First-principles data

the tetragonal SrCoZn2Ga(100) surface (P4/mmm, #123) (terminated by half a plane of SrZn, with CoZnGa beneath) was studied in r2SCAN meta-GGA, where its surface energy per unit area equals 1.15 J m⁻².
The (010) surface of LuWN2 (Pnma) was studied in r2SCAN+rVV10, where its surface energy per unit area equals 2.79 J m⁻².
the tetragonal CdZnSb3As(101) surface (P41, #76) was studied in r2SCAN meta-GGA, where its surface energy per unit area equals 0.43 J m⁻².
Within r2SCAN meta-GGA, the orthorhombic ordered Sn0.25Ge0.25Si0.5(201) surface (Pna21, #33) is found to have a surface energy per unit area of 1.07 J m⁻².